Computed values

## Ti$_6$ZnSn (space group No. 200)
rVV10 results
calculated E$_g$: 0.00 eV

## CuInAl$_4$S$_8$ (space group No. 160)
DFT-r2SCAN results
density-of-states mass of conduction electrons: 0.48 mₑ
N$_c$ at room temperature: 8.4e+18 per cm³
energy offset of the second conduction band from the first: 0.33 eV
effective hole mass: 2.2 mₑ
density-of-states mass m$_d$* for holes: 8.2 mₑ
VB effective density of states at room temperature: 5.9e+20 per cm³

## Y4SeS5 (space group P-1)
DFT-PBEsol results
isotropic aggregate V$_S$: 2.844 km/s
Debye temperature (elastic): 319.4 K

## Cu$_4$CdHgCl$_8$ (space group No. 38), on the lattice of Cu4CdHgBr8
SCAN+rVV10 results
calculated lowest direct bandgap: 0.446 eV

## Pd3PtSn4 (space group Pm)
DFT (LDA) results
density of states N(E) averaged over approximately E$_F$ ± 0.4 eV: 0.284 states/eV per atom

## KLaS$_2$ (space group No. 166), point defect $\mathrm{S_{i}}$
DFT-HSE06 results
(2+/0) level relative to the valence band maximum: 0.77 eV
(2+/0) level's depth below the conduction band minimum: 2.71 eV
(0/2-) level relative to the valence band maximum: 3.00 eV
(0/2-) level's depth below the conduction band minimum: 0.49 eV

## Ba$_2$Cd$_6$Ge$_3$ (space group No. 189)
DFT-r2SCAN results
average volume per atom: 25.8 Å3/atom

## BiAlO$_3$ (space group No. 167)
DFT-r2SCAN results
density-of-states mass of conduction electrons: 1.0 mₑ
N$_c$ at room temperature: 2.7e+19 per cm³
energy offset of the second conduction band from the first: 1.19 eV
effective hole mass: 1.1 mₑ
density-of-states mass m$_d$* for holes: 3.6 mₑ
VB effective density of states at room temperature: 1.7e+20 per cm³

## SrSnTeO$_6$ (space group No. 149), point defect $\mathrm{La_{Sr}}$
r2SCAN with HSE06 band edges results
remark: further charges may be stable
unpaired electron count at charge +1: 0.00
unpaired electron count at charge 0: 1

## VCrNiIr (space group No. 47)
DFT-r2SCAN results
unscreened Drude plasma frequency ħω_p: 5.35 eV
minimum unscreened plasma energy over polarizations: 4.89 eV
lowest plasmon frequency: 12.32 eV
solar absorptance α$_s$ (opaque): 35 %
luminous transmittance of a 10 nm thick film: 9 %
spectral extent of optical hyperbolicity: 0.00 eV

## AgIrS$_2$ (space group No. 166)
DFT-r2SCAN results
m$_e$* (∥ ab): 0.36 mₑ
electron effective mass along the c axis: 0.31 mₑ

## Yb$_4$Mg$_4$Fe$_3$H$_{22}$ (space group No. 215)
r2SCAN + SOC results
remark: The undoped crystal's own electrons and holes change the coefficient by 10 μV/K or more up to 10²¹ per cm³ at 300 K, up to 10²¹ at 600 K and up to 10²¹ at 900 K, and the second set's often at heavier doping and lower temperature too. Those values, of which some even have their sign reversed, hang on the gap, and on giving electrons and holes the same relaxation time. r2SCAN can close a real gap. HSE06 gives these bands a gap of 1.35 eV; The holes are so heavy that they may hop rather than move in bands, which the calculation assumes
Seebeck coefficient at zero doping and T = 300 K: -102 μV/K
Seebeck coefficient at zero doping and T = 600 K: -104 μV/K
Seebeck coefficient at zero doping and T = 900 K: -104 μV/K

## NaLi$_3$TiS$_4$ (space group No. 215)
DFT-r2SCAN results
average atomic basin volume of sodium from Bader analysis: 11.5 Å³
average atomic basin volume of lithium from Bader analysis: 3.7 Å³
average atomic basin volume of titanium from Bader analysis: 9.9 Å³
average atomic basin volume of sulfur from Bader analysis: 43.1 Å³

## NpP2ClO8 (space group C2/m)
DFT-HSE06 results
calculated direct band gap: 2.00 eV

## Au(111)/Pd-terminated PdCoO$_2$(0001)
r2SCAN+rVV10 results
work of interfacial separation per unit area: 3.35 J/m2
wetting angle: 0 °
vertical distance across the interface: 2.40 Å

## monoclinic Y2O3 (space group C2/m), interstitial Y
DFT-HSE06 results
(3+/2+) level relative to the valence band maximum: 4.59 eV
(3+/2+) level's depth below the conduction band minimum: 1.02 eV
(2+/+) level relative to the valence band maximum: 5.01 eV
(2+/+) level's depth below the conduction band minimum: 0.59 eV
(+/-) level relative to the valence band maximum: 5.36 eV
(+/-) level's depth below the conduction band minimum: 0.25 eV